First-principles data

- Ca2CuO2Cl (R-3m): DFT (r2SCAN) unit cell volume (hexagonal axes) 324.5 Å³, number of atoms in the cell 18
- LaZr2Ir2 (I4/mmm): DFT (r2SCAN) cell volume 228.4 Å³, number of formula units Z 2